Within DFT (r2SCAN), Ba3SrRu2O9 (C2/c) is found to have a unit-cell volume (60 atoms) of 933.0 Å³ and a volume per atom of 15.55 Å³. Sc2HfGa5 (I4mm) was studied in DFT (LDA), where its unit cell volume (16 atoms) equals 271.9 Å³. Within r2SCAN+rVV10, HfSn2O6 (Pbcn) is found to have a unit cell volume (36 atoms) of 429.1 Å³ and a volume per atom of 11.92 Å³. TaFeSi (Pnma) was studied in DFT (r2SCAN), where its unit cell volume equals 157.9 Å³ and its number of atoms in the cell equals 12. Within r2SCAN+rVV10, EuBiO2Br2 (P4mm) is found to have a cell volume (6 atoms) of 122.5 Å³. Ac2MgO4 (I4/mmm) was studied in DFT (r2SCAN), where its cell volume equals 205.5 Å³ and its number of atoms in the cell equals 14. BaAgCuAs2 (I-4m2) was studied in PET-OMAD-S (machine-learned potential), where its volume of the conventional unit cell equals 212.9 Å³, its number of atoms in the cell equals 10 and its volume per atom equals 21.29 Å³. S (Cmmm) was studied in DFT (PBE), where its cell volume V (2 atoms) equals 34.30 Å³. SrLa2Zn3 (P4/mmm) was studied in DFT (r2SCAN), where its cell volume V equals 164.4 Å³ and its number of formula units Z equals 1. YRu2Si2 (I4/mmm) was studied in PET-OMat-S (machine-learned potential), where its unit cell volume equals 167.2 Å³ and its number of formula units Z equals 2. Within DFT (PBEsol), NaCl-type ThSe is found to have a cell volume of 202.5 Å³ and a number of formula units Z of 4. CaMg5Sb4 (P-3m1) was studied in mBEEF, where its unit cell volume (10 atoms) equals 272.4 Å³ and its volume per atom equals 27.24 Å³.